DFT results

Within r2SCAN+rVV10, Sn$_{6}$InCa$_{7}$KTe$_{7}$O$_{42}$ in P3 is found to have a unit cell volume of 865.9 Å³, a number of formula units Z of 1 and a volume per atom of 13.53 Å³.
Ba$_{2}$Cl$_{3}$F$_{13}$ in R-3 was studied in r²SCAN, where its unit cell volume (hexagonal axes, 54 atoms) equals 863.5 Å³.
Co$_{8}$NbTa$_{2}$Ti in R3m was studied in r²SCAN (remark: doubtful), where its unit cell volume (hexagonal axes) equals 459.2 Å³, its number of formula units Z equals 3 and its volume per atom equals 12.75 Å³.
InY$_{3}$N in Pm-3m was studied in SevenNet-l3i5 (machine-learned potential), where its unit cell volume equals 112.6 Å³ and its number of formula units Z equals 1.
Na2PS3 in C2/m was studied in r²SCAN, where its unit cell volume (Z = 4) equals 544.3 Å³ and its volume per atom equals 22.68 Å³.
Within r2SCAN+U, Ta$_{6}$U$_{2}$O$_{19}$ in Cmcm is found to have a unit cell volume of 1386 Å³ and a number of atoms in the cell of 108.
Within revPBE+D3, corundum-type Ti$_{2}$O$_{3}$ in R-3c is found to have a unit cell volume (hexagonal axes, 30 atoms) of 307.5 Å³.
Pd2PtCu5 in Cmmm was studied in PET-OMat-S (machine-learned potential), where its unit cell volume (16 atoms) equals 212.5 Å³.
Within GGA-PBEsol, AlScN$_{2}$ in Cm is found to have a unit cell volume of 237.1 Å³, a number of atoms in the cell of 24 and a volume per atom of 9.877 Å³.
K$_{3}$FrCl$_{4}$ in Cmmm was studied in rev-vdW-DF2, where its unit cell volume equals 546.9 Å³ and its number of formula units Z equals 2.
Within rev-vdW-DF2, AgCuBa$_{2}$O$_{3}$ in Cm is found to have a unit cell volume (14 atoms) of 305.4 Å³.
Within SCAN, AuCaBaP in F-43m is found to have a unit cell volume (16 atoms) of 430.7 Å³ and a volume per atom of 26.92 Å³.
SiGe in P63mc was studied in DFT-LDA, where its unit cell volume equals 168.5 Å³ and its number of formula units Z equals 4.
ZnPtTaLi in F-43m was studied in PET-OMat-S (machine-learned potential), where its unit cell volume (16 atoms) equals 235.8 Å³.
Within DFT-LDA, CS$_{2}$ in Pbcn is found to have a unit cell volume (12 atoms) of 268.7 Å³.
GaZn$_{3}$Pu$_{2}$ in R-3m was studied in PET-OMat-S (machine-learned potential), where its unit cell volume (hexagonal axes, 18 atoms) equals 344.8 Å³ and its volume per atom equals 19.16 Å³.